{"formula": "Cu2VO5", "sg": "P-1", "xc": "r²SCAN", "unit-cell volume [Å³]": 175.4, "number of formula units Z": 2}
{"formula": "rhombohedral perovskite LaCuO3", "xc": "PBEsol", "unit-cell volume (hexagonal axes) [Å³]": 339.0, "number of atoms in the cell": 30}
{"formula": "Cs2AlBS4", "sg": "P-1, no. 2", "xc": "r2SCAN+rVV10", "cell volume V [Å³]": 445.6, "number of formula units Z": 2}
{"formula": "PbSiC2", "sg": "Pmm2, no. 25", "xc": "r2SCAN+rVV10", "cell volume V [Å³]": 62.70, "number of formula units Z": 1, "volume per atom [Å³]": 15.67}
{"formula": "BaSi2", "sg": "I4/mmm", "xc": "PET-OMat-S (machine-learned potential)", "volume of the unit cell [Å³]": 146.0, "number of formula units Z": 2, "volume per atom [Å³]": 24.33}
{"formula": "TlGaAlP3", "sg": "Imm2", "xc": "PBE", "unit-cell volume [Å³]": 277.6, "number of formula units Z": 2}
{"formula": "Ta4Os3Ru", "sg": "C2", "xc": "PET-MAD-S 1.6 (machine-learned potential)", "conventional cell volume (Z = 2) [Å³]": 255.7}
{"formula": "RaB2O4", "sg": "R3c, no. 161", "xc": "r2SCAN+rVV10", "unit-cell volume (hexagonal axes, 126 atoms) [Å³]": 1808}